First-principles data

When RbTbTe₂ (R3̄m) is calculated with DFT (PBE), the density is 5.43 g/cm³ and the energy above competing phases is -126 meV/atom.

We ran r2SCAN+rVV10 on Zn₃Ge₂Te₅ (R3m) and found that its density is 5.84 g/cm³, its energy above competing phases is 36 meV/atom and its cohesive energy is 2.88 eV/atom.

We ran DFT (r2SCAN) on CsAgBi₃ (I4mm) and found that its density is 8.11 g/cm³, its energy above competing phases is 41 meV/atom, its cohesive energy is 2.25 eV/atom and its states at Fermi level is 0.30 per eV per atom.

When Cs₂CuAlF₆ (R3̄m) is calculated with DFT (r2SCAN), the density is 4.91 g/cm³ and the cohesive energy is 4.42 eV/atom.

When Rb₂CuAlSb₂ (Pmmn) is calculated with r2SCAN+rVV10, the density is 4.29 g/cm³ and the cohesive energy is 2.89 eV/atom.

When LiMn₂O₃(OH)₃ (Cm) is calculated with r2SCAN+rVV10, the density is 3.68 g/cm³, the energy above competing phases is -1 meV/atom and the cohesive energy is 4.47 eV/atom.

We ran DFT (r2SCAN) on BaMnCuAs₂ (I4̄m2) and found that its density is 6.09 g/cm³, its cohesive energy is 3.78 eV/atom and its states at Fermi level is 0.253 per eV per atom.

We ran DFT (r2SCAN) on MgPt₄Ga₄ (R3̄m) and found that its density is 12.49 g/cm³, its energy above competing phases is 78 meV/atom, its cohesive energy is 4.63 eV/atom and its states at Fermi level is 0.40 per eV per atom.